GGA-PBEsol predicts that La₂AlGaO₆ in No. 148 has a conventional cell volume (hexagonal axes) of 337.1 Å³, a number of formula units Z of 3 and a volume per atom of 11.24 Å³.

SG4 gives LaPtTe in No. 187 a volume of the conventional unit cell of 72.88 Å³ and a number of atoms in the cell of 3.

r²SCAN+rVV10 predicts that Rh₅Bi₈ in No. 2 has a cell volume V of 305.8 Å³ and a number of formula units Z of 1.

r²SCAN gives β-PbO₂ in No. 136 a cell volume (6 atoms) of 85.08 Å³.